Simulation summary

Sr3PdP4 (Immm, #71)
functional: r²SCAN
reflectance dip wavelength: 450 nm
dip reflectance: 27 %

TaCoNiZn (F-43m, #216)
functional: r²SCAN
reflectance dip wavelength: 500 nm
dip reflectance: 42 %

HfFe (Pm-3m)
functional: r²SCAN
reflectance dip wavelength: 540 nm
dip reflectance: 46 %

ZrV2Mn3 (P4/mmm, #123)
functional: r²SCAN
reflectance dip wavelength: 480 nm
dip reflectance: 48 %

PrCu4Al8 (I4/mmm, #139)
functional: r²SCAN
reflectance dip wavelength: 600 nm
dip reflectance: 62 %

La4FeBi2 (I4/mmm)
functional: r²SCAN+rVV10
reflectance dip wavelength: 530 nm
dip reflectance: 40 %

Ti3Ir4Al (Pmma, #51)
functional: r²SCAN
reflectance dip wavelength: 670 nm
dip reflectance: 51 %

TiPdCuZn (F-43m, #216)
functional: r²SCAN
reflectance dip wavelength: 440 nm
dip reflectance: 36 %